Calculated properties

Ga2Te2S in Cc
functional: r2SCAN+rVV10
band centre from the valence band top (filled shells, Te 5p): -2.39 eV
electrons per atom (filled shells, S 3p): 4.5
band centre from the valence band top (filled shells, S 3p): -3.85 eV

alpha-BiB$_{3}$O$_{6}$
functional: r2SCAN meta-GGA
elastic constant (C46): -7.8 GPa

Br1 F1 O1 Sn2 in Cmme, no. 67
functional: mBEEF
volume: 21.0 Å³ per atom

Pb2NpO5 in Immm
functional: r2SCAN+U
mean Bader basin volume (Pb): 22.2 Å³
mean Bader basin volume (Np): 14.1 Å³
mean Bader basin volume (O): 14.6 Å³

Ag1 Pt2 Zn3 in P4/mmm, no. 123
functional: r2SCAN meta-GGA
absorption of a small sphere in water (400 to 700 nm): 23 μm²/μm³
absorption of a small sphere in water (700 to 1350 nm): 4.3 μm²/μm³

(20$\bar{1}$)-oriented Ir1 Rh2 S4 surface in C2/m, no. 12
functional: the study of adsorption in HSE06 (starting from r2SCAN+rVV10's structures)
adsorption energy of H by HSE06: 0.08 eV
adsorption energy of S by HSE06: 0.94 eV
adsorption energy of H less that of S by HSE06: -0.86 eV

C$_{4}$H$_{4}$O$_{5}$N in P$\bar{1}$, no. 2
functional: r2SCAN+rVV10
hole mass (at 15° from b): 4.5 m_e
hole mass (at 20° from [101]): 9.4 m_e
hole mass (at 19° from [11−1]): 34 m_e

RbCuInBr6 in P1
functional: r2SCAN+rVV10
nearest neighbours (Cu–Br): 2.43 Å
nearest neighbours (In–Br): 2.57 Å
nearest neighbours (Rb–Br): 3.34 Å